Formula	Space group	Theory	Quadrupole coupling size (Ga) [MHz]	Highest NQR line (Ga) [MHz]
intermetallic NiPt6Ga2	C2/m, #12	r²SCAN	13.3	7.24